crystal & symmetry & functional & result \\
\hline
cementite-type Cr$_{3}$C & - & r2SCAN & rms vibrational amplitude of chromium along a single axis at T = 298 K 0.058 angstrom; rms vibrational amplitude of carbon along a single axis at T = 298 K 0.068 angstrom \\
Ag$_{2}$Mg$_{5}$Cd$_{3}$I$_{18}$ & P321 & r2SCAN+rVV10 & formation energy -0.9 eV per atom \\
La$_{2}$AgZn$_{6}$ & Fm$\bar{3}$m & r2SCAN & average volume per atom 20 Å³ per atom \\
Fr$_{3}$IrF$_{6}$ & C2/m & r2SCAN & calculated E$_{gap}$ 2.8 eV \\